Computed values

(SiO₂)₀.₈₃₆(Al₂O₃)₀.₀₅₈(BaO)₀.₁₀₆ glass; r2SCAN (remark: a learned potential made the glass); ε(0): 5.279
Al₀.₈₃Sc₀.₁₇O₁.₁₂₈N₀.₂₄₈ glass; r2SCAN (remark: a learned potential made the glass); ε(0): 10.351
amorphous Zn57Ga22Sn12In9 oxide; r2SCAN (remark: a learned potential made the glass); ε(0): 13.705
(SiO₂)₀.₇₄₂(Al₂O₃)₀.₂₂₆(P₂O₅)₀.₀₃₁ glass; r2SCAN (remark: a learned potential made the glass); ε(0): 5.361
Si₇₈C₂₂ glass (at.%, 2.298 g/cc); r2SCAN (remark: a learned potential made the glass); ε(0): 17.527
(Ta₂O₅)₀.₅₁₈(La₂O₃)₀.₃(HfO₂)₀.₁₈₂ glass; r2SCAN (remark: a learned potential made the glass); ε(0): 18.945
(HfO₂)₀.₆₃₄(SiO₂)₀.₁₆₁(Ta₂O₅)₀.₀₇₅(TiO₂)₀.₁₂₉ glass; r2SCAN (remark: a learned potential made the glass); ε(0): 16.2
amorphous Zr74Hf20Ba6 oxide; r2SCAN (remark: a learned potential made the glass); ε(0): 21.266